First-principles data

Ca10Si6F (space group I-42m) by r2SCAN -> conventional cell volume 854.4 Å³, number of atoms in the cell 34
MgRuCuZn (space group Pmmm) by LDA -> cell volume (4 atoms) 52.68 Å³
CuAlSe2 (copper aluminum diselenide) (space group P42/m) by WC -> cell volume (8 atoms) 199.1 Å³
Y4PtTe2S (space group P2/m) by r2SCAN+rVV10 -> unit-cell volume (Z = 1) 208.9 Å³
ZrHf4Co (space group P4/mmm) by r2SCAN -> unit-cell volume (6 atoms) 120.3 Å³, volume per atom 20.05 Å³
Zr5SiN8 (space group R-3m) by PBEsol -> volume of the unit cell (hexagonal axes, Z = 3) 527.4 Å³, volume per atom 12.56 Å³
RbAcMg2S4 (space group R-3m) by r2SCAN+rVV10 -> volume of the unit cell (hexagonal axes) 666.0 Å³, number of formula units Z 3
AgPd(IO3)3 (space group P-1) by r2SCAN -> unit cell volume (Z = 2) 439.6 Å³